{"formula": "orthorhombic Pt2RhP6", "sg": "Pbca, #61", "xc": "r2SCAN", "unit cell volume [Å³]": 558.7, "number of atoms in the cell": 36}
{"formula": "cubic Pb6SiO8", "sg": "F-43m, #216", "xc": "PBEsol", "cell volume [Å³]": 1184, "number of formula units Z": 4, "volume per atom [Å³]": 19.73}
{"formula": "tetragonal Ag2AuTi", "sg": "P4/mmm, #123", "xc": "EAM (force field)", "unit-cell volume (4 atoms) [Å³]": 70.09}
{"formula": "cubic gold", "sg": "Im-3m, #229", "xc": "PET-MAD-S 1.6 (machine-learned potential)", "unit-cell volume (2 atoms) [Å³]": 35.64}
{"formula": "diyttrium carbide electride", "xc": "r2SCAN", "unit-cell volume (hexagonal axes, Z = 3) [Å³]": 208.5}
{"formula": "tetragonal CdNa2SiSe4", "sg": "I-4, #82", "xc": "rev-vdW-DF2", "conventional cell volume (Z = 2) [Å³]": 449.7}
{"formula": "trigonal Na3HF2", "sg": "P-3m1, #164", "xc": "r2SCAN", "conventional cell volume (Z = 1) [Å³]": 75.37}
{"formula": "monoclinic AgYbRaS3", "sg": "C2/m, #12", "xc": "r2SCAN", "volume of the unit cell (24 atoms) [Å³]": 605.5}
{"formula": "AgAlSe2O8", "sg": "C2/m", "xc": "HSE06", "unit cell volume (Z = 2) [Å³]": 332.0}
{"formula": "rhombohedral NbTaCN", "sg": "R3m, #160", "xc": "PBEsol", "conventional cell volume (hexagonal axes) [Å³]": 129.8, "number of formula units Z": 3}
{"formula": "orthorhombic CFC-12", "sg": "Fdd2, #43", "xc": "PET-MAD-S 1.6+D3(BJ) (machine-learned potential)", "cell volume V (Z = 8) [Å³]": 785.7}
{"formula": "monoclinic Cd6SSe3Te2", "sg": "C2/m, #12", "xc": "PET-MAD-S 1.6 (machine-learned potential)", "unit cell volume (Z = 2) [Å³]": 584.9, "volume per atom [Å³]": 24.37}
{"formula": "Hf3C2N", "sg": "P-3m1", "xc": "r2SCAN", "volume of the unit cell (Z = 1) [Å³]": 73.32}
{"formula": "Ba3MoS6", "sg": "Pbcn", "xc": "r2SCAN", "unit cell volume [Å³]": 1185, "number of formula units Z": 4}
{"formula": "rhombohedral Al2BiLaO6", "sg": "R32, #155", "xc": "MACE-MPA-0 (machine-learned potential)", "cell volume (hexagonal axes, Z = 3) [Å³]": 336.4}
{"formula": "Pt2Xe3F14", "sg": "P-1", "xc": "r2SCAN+D4", "conventional cell volume [Å³]": 368.8, "number of formula units Z": 1}